r²SCAN + spin-orbit coupling run on ScVAl (space group #74) finished: orbital moments (spins along c, V) = -0.022 μB, orbital moments (spins along b, V) = -0.020 μB
PBEsol+DMFT run on MnCu2Ga (space group #225), Cr-for-Mn substitution (Cr_Mn), 1 in 8 finished: largest lasting moment of a d shell in the paramagnet = 3.696 μB, largest instantaneous moment of a d shell = 3.890 μB
DFT (r2SCAN) run on Pd4Se (space group #114) finished: volume = 16 Å³/atom
PBEsol+D3(BJ) run on KNaCu2Te2 (space group P-3m1) finished: hole mass (harmonic mean over directions) = 0.159 m_e
r²SCAN+rVV10 run on 44.9Ga2O3·55.1ZnO glass (remark: a learned potential made the glass) finished: density = 5.23 g/cm³
DFT (r2SCAN) run on SrCaMg2In2 (space group #164) (remark: metallic, and in good metals electrons carry most of the heat) finished: bulk over shear modulus = 1.28, longitudinal sound speed = 4.21 km/s, transverse sound speed = 2.60 km/s, mean sound speed = 2.87 km/s, Debye temperature = 278 K, minimum lattice thermal conductivity = 0.55 W/(m K)
hybrid DFT (HSE06) run on MoAl5 (space group #182), Al 2p3/2 level finished: binding energy from the Fermi level = 72.75 eV
r²SCAN+rVV10 run on ZnTe (space group P6422), at 300 K finished: frequency below which heat is carried in 100 nm grains (50%) = 53 cm-1, frequency below which heat is carried in 100 nm grains (90%) = 103 cm-1
r²SCAN+rVV10 shifted to the HSE06 gap run on TlTeS3 (space group C2/m) finished: refractive index at 589 nm (at 17° from c) = 3.67, refractive index at 589 nm (at 11° from a) = 4.59, refractive index at 589 nm (along b) = 5.12
r²SCAN + spin-orbit coupling run on AgRhF6 (space group Fm-3m) finished: magnetic anisotropy constant = -8.95 MJ/m³, magnetic anisotropy energy = -8.2 meV per magnetic atom, spin magnetisation = 0.16 T
DFT (r2SCAN) run on trirutile CrTa2O6 (001) (space group #136), outermost layer half a layer of CrO2, subsurface TaO2 finished: work function = 4.2 eV
r²SCAN+U run on EuNpO4 (space group #166) finished: interband onset = 1.04 eV, sunlight absorbed by an opaque piece = 79 %, daylight through a 10 nm film = 69 %, mean interband ε2 from 800 to 2500 nm = 0.64
r²SCAN+U+rVV10 run on KBiCuBr6 (space group #5) finished: formation energy = -0.9 eV/atom
DFT (r2SCAN) run on Ni5Os2 (31-2) (space group #15), no spin finished: work function = 5.1 eV
hybrid DFT (HSE06) run on C11H13FO4 (space group #5) finished: calculated least direct gap = 5.19 eV, calculated band gap with spin-orbit coupling = 5.18 eV
DFT (r2SCAN) run on CaMgP (space group #139) finished: nearest neighbours (Mg–P) = 2.82 Å, nearest neighbours (Ca–P) = 2.98 Å